First-principles data

Calculations on CsTlPaCl6 in P-31c with r²SCAN+rVV10 yield an average Bader volume per Cs atom of 40.6 Å^3, an average Bader volume per Tl atom of 33.8 Å^3, an average Bader volume per Pa atom of 19.6 Å^3 and an average Bader volume per Cl atom of 34.2 Å^3.
Calculations on hexagonal ZnPtBa in P63/mmc with r2SCAN meta-GGA yield an average Bader volume per Ba atom of 26.9 Å^3, an average Bader volume per Pt atom of 32.2 Å^3 and an average Bader volume per Zn atom of 19.1 Å^3.
Calculations on tetragonal ordered Ti2In2.5Al0.5 in P4/m with r2SCAN meta-GGA yield an average Bader volume per Ti atom of 13.8 Å^3, an average Bader volume per In atom of 23.8 Å^3 and an average Bader volume per Al atom of 17.5 Å^3.
With r²SCAN+rVV10, we obtain for AgSnSi2Te6 in C2/c an average Bader volume per Ag atom of 22.7 Å^3, an average Bader volume per Sn atom of 25.2 Å^3, an average Bader volume per Si atom of 16.9 Å^3 and an average Bader volume per Te atom of 38.5 Å^3.
Calculations on orthorhombic PtPd4Cr in Pmmm with r2SCAN meta-GGA yield an average Bader volume per Cr atom of 10.9 Å^3, an average Bader volume per Pd atom of 15.3 Å^3 and an average Bader volume per Pt atom of 16.6 Å^3.
With r²SCAN+U+rVV10, we obtain for Mn3Sn5Br16 in Cm an average Bader volume per Mn atom of 12.5 Å^3, an average Bader volume per Sn atom of 23.7 Å^3 and an average Bader volume per Br atom of 37.9 Å^3.
With r2SCAN meta-GGA, we obtain for hexagonal InPt2Gd in P63/mmc an average Bader volume per Gd atom of 16.6 Å^3, an average Bader volume per Pt atom of 23.6 Å^3 and an average Bader volume per In atom of 18.1 Å^3.
With r2SCAN meta-GGA, we obtain for Li2CrS3 in C2/c an average Bader volume per Li atom of 3.5 Å^3, an average Bader volume per Cr atom of 9.2 Å^3 and an average Bader volume per S atom of 26.2 Å^3.
With r2SCAN meta-GGA, we obtain for rhombohedral Pt7CaSr2B2 in R-3m an average Bader volume per Sr atom of 17.2 Å^3, an average Bader volume per Ca atom of 12.3 Å^3, an average Bader volume per Pt atom of 20.9 Å^3 and an average Bader volume per B atom of 6.3 Å^3.
Calculations on orthorhombic Sc2SrS4 in Cmcm with r2SCAN meta-GGA yield an average Bader volume per Sr atom of 18.0 Å^3, an average Bader volume per Sc atom of 10.2 Å^3 and an average Bader volume per S atom of 28.4 Å^3.
With r2SCAN meta-GGA, we obtain for tetragonal SnGa3Ni4Y2 in P-4m2 an average Bader volume per Y atom of 15.6 Å^3, an average Bader volume per Ni atom of 16.3 Å^3, an average Bader volume per Ga atom of 16.7 Å^3 and an average Bader volume per Sn atom of 20.8 Å^3.
Calculations on tetragonal GaCu2AgTe4 in I-42m with r²SCAN+rVV10 yield an average Bader volume per Ag atom of 23.8 Å^3, an average Bader volume per Cu atom of 16.6 Å^3, an average Bader volume per Ga atom of 18.2 Å^3 and an average Bader volume per Te atom of 35.4 Å^3.
Calculations on TlAgPbAs2S5 in P-1 with r²SCAN+rVV10 yield an average Bader volume per Tl atom of 29.8 Å^3, an average Bader volume per Ag atom of 20.5 Å^3, an average Bader volume per Pb atom of 23.3 Å^3, an average Bader volume per As atom of 19.0 Å^3 and an average Bader volume per S atom of 25.3 Å^3.
With r2SCAN meta-GGA, we obtain for V3W4Mo in P4/mmm an average Bader volume per V atom of 10.2 Å^3, an average Bader volume per W atom of 18.2 Å^3 and an average Bader volume per Mo atom of 14.7 Å^3.
Calculations on Sm2Te3 in Pnma with r²SCAN+rVV10 yield an average Bader volume per Sm atom of 19.8 Å^3 and an average Bader volume per Te atom of 39.1 Å^3.
With r2SCAN meta-GGA, we obtain for Sc3PdCu2In3 in P-62m an average Bader volume per Sc atom of 12.1 Å^3, an average Bader volume per Pd atom of 21.3 Å^3, an average Bader volume per Cu atom of 21.3 Å^3 and an average Bader volume per In atom of 23.1 Å^3.